Simulation summary

We ran r2SCAN+rVV10 on MoVS₄ [P6̄m2, hexagonal] and found that its interband threshold energy E_ib is 0.77 eV, its solar absorptivity of the opaque material is 63 %, its T_vis of a 10 nm film is 34 %, its hyperbolic bandwidth is 0.00 eV and its mean imaginary dielectric constant ε₂ due to interband transitions at wavelengths of 800 to 2500 nm is 1.9.
We ran r²SCAN on Tl2Ra3O5Cl2 [I4/mmm] and found that its interband threshold energy E_ib is 1.18 eV, its solar absorptivity of the opaque material is 85 %, its T_vis of a 10 nm film is 86 %, its hyperbolic bandwidth is 0.29 eV and its mean imaginary dielectric constant ε₂ due to interband transitions at wavelengths of 800 to 2500 nm is 0.63.
When ordered W₀.₅Mo₀.₅Te₀.₅SeS₀.₅ [P3m1, trigonal] is calculated with r2SCAN+rVV10, the interband threshold energy E_ib is 1.19 eV, the solar absorptivity of the opaque material is 60 %, the T_vis of a 10 nm film is 29 %, the hyperbolic bandwidth is 0.00 eV and the mean imaginary dielectric constant ε₂ due to interband transitions at wavelengths of 800 to 2500 nm is 1.1.
When RuCa₃C₄ [C2/m, monoclinic] is calculated with r²SCAN, the interband threshold energy E_ib is 0.64 eV, the solar absorptivity of the opaque material is 58 %, the hyperbolic bandwidth is 0.00 eV and the mean imaginary dielectric constant ε₂ due to interband transitions at wavelengths of 800 to 2500 nm is 11.
When germanium monoarsenide [R3̄m, rhombohedral] is calculated with r2SCAN+rVV10, the interband threshold energy E_ib is 1.60 eV, the solar absorptivity of the opaque material is 62 %, the T_vis of a 10 nm film is 39 %, the hyperbolic bandwidth is 0.00 eV and the mean imaginary dielectric constant ε₂ due to interband transitions at wavelengths of 800 to 2500 nm is 0.27.